Calculated properties

Crystal, Symmetry, Method, Result
strontium yttrium tantalate, Fm-3m, r2SCAN shifted to the HSE06 gap, direct absorption onset at α = 10 μm⁻¹ 5.70 eV; absorption coefficient at 589 nm from direct transitions 0.00 per μm; maximum theoretical PV efficiency for a 0.5-micrometer-thick absorber (direct absorption only) 0.0 %
CoF8Li6, Fm-3m, r2SCAN+U shifted to the HSE06 gap, direct absorption onset at α = 10 μm⁻¹ 9.37 eV; absorption coefficient at 589 nm from direct transitions 0.00 per μm; maximum theoretical PV efficiency for a 0.5-micrometer-thick absorber (direct absorption only) 0.0 %
I2Na6OS, Fm-3m, r2SCAN shifted to the HSE06 gap, direct absorption onset at α = 10 μm⁻¹ 4.64 eV; absorption coefficient at 589 nm from direct transitions 0.00 per μm; maximum theoretical PV efficiency for a 0.5-micrometer-thick absorber (direct absorption only) 1.3 %
Rb3SeF, Pm-3m, r2SCAN+rVV10 shifted to the HSE06 gap, direct absorption onset at α = 10 μm⁻¹ 4.07 eV; absorption coefficient at 589 nm from direct transitions 0.00 per μm; maximum theoretical PV efficiency for a 0.5-micrometer-thick absorber (direct absorption only) 3.9 %
AgBr6Fr2Lu, Fm-3m, r2SCAN+rVV10 shifted to the HSE06 gap, direct absorption onset at α = 10 μm⁻¹ 5.21 eV; absorption coefficient at 589 nm from direct transitions 0.00 per μm; maximum theoretical PV efficiency for a 0.5-micrometer-thick absorber (direct absorption only) 0.0 %
lithium tetracyanoborate, P-43m, r2SCAN shifted to the HSE06 gap, direct absorption onset at α = 10 μm⁻¹ 8.16 eV; absorption coefficient at 589 nm from direct transitions 0.00 per μm; maximum theoretical PV efficiency for a 0.5-micrometer-thick absorber (direct absorption only) 0.0 %
MoO8Sr4V, C2/m, r2SCAN+U shifted to the HSE06 gap, direct absorption onset at α = 10 μm⁻¹ 1.83 eV
Ba3Br2Fe2O5, I213, r2SCAN+U shifted to the HSE06 gap, direct absorption onset at α = 10 μm⁻¹ 4.55 eV; absorption coefficient at 589 nm from direct transitions 0.00 per μm; maximum theoretical PV efficiency for a 0.5-micrometer-thick absorber (direct absorption only) 0.0 %
AgCl6Cs2Sc, Fm-3m, r2SCAN+rVV10 shifted to the HSE06 gap, direct absorption onset at α = 10 μm⁻¹ 5.00 eV; absorption coefficient at 589 nm from direct transitions 0.00 per μm; maximum theoretical PV efficiency for a 0.5-micrometer-thick absorber (direct absorption only) 0.0 %
Cs2LiTbCl6, Fm-3m, r2SCAN+rVV10 shifted to the HSE06 gap, direct absorption onset at α = 10 μm⁻¹ 6.69 eV; absorption coefficient at 589 nm from direct transitions 0.00 per μm; maximum theoretical PV efficiency for a 0.5-micrometer-thick absorber (direct absorption only) 0.0 %
Cs2LiCr(CN)6, Fm-3m, r2SCAN shifted to the HSE06 gap, direct absorption onset at α = 10 μm⁻¹ 4.87 eV; absorption coefficient at 589 nm from direct transitions 0.00 per μm; maximum theoretical PV efficiency for a 0.5-micrometer-thick absorber (direct absorption only) 0.0 %
MgGaAs, C2, r2SCAN shifted to the HSE06 gap, direct absorption onset at α = 10 μm⁻¹ 1.21 eV; maximum theoretical PV efficiency for a 0.5-micrometer-thick absorber (direct absorption only) 13.7 %
CsRbMnF6, F-43m, r2SCAN+U shifted to the HSE06 gap, direct absorption onset at α = 10 μm⁻¹ 6.58 eV; absorption coefficient at 589 nm from direct transitions 0.00 per μm; maximum theoretical PV efficiency for a 0.5-micrometer-thick absorber (direct absorption only) 0.0 %
Cl6CsOsTl, C2, r2SCAN+rVV10 shifted to the HSE06 gap, direct absorption onset at α = 10 μm⁻¹ 1.91 eV; maximum theoretical PV efficiency for a 0.5-micrometer-thick absorber (direct absorption only) 22.1 %
Ag2F9Rb3Sr, C2/m, r2SCAN shifted to the HSE06 gap, direct absorption onset at α = 10 μm⁻¹ 1.04 eV; maximum theoretical PV efficiency for a 0.5-micrometer-thick absorber (direct absorption only) 23.8 %